Simulation summary

| Crystal | Space group | Case | Method | Remark | Formation energy (E<sub>F</sub> = E<sub>g</sub>/2) [eV] |
|---|---|---|---|---|---|
| Mg<sub>6</sub>Se<sub>5</sub>S | C2/m, monoclinic | Mg-site vanadium, site 4i at 0.26 0 0.75, in the growth that favours it most | r2SCAN with HSE06 band edges | - | 0.36 |
| Cd<sub>4</sub>BeS<sub>5</sub> | I-4, tetragonal | Cd-site In, in the growth that favours it most | r2SCAN with HSE06 band edges | further charges may be stable | -0.44 |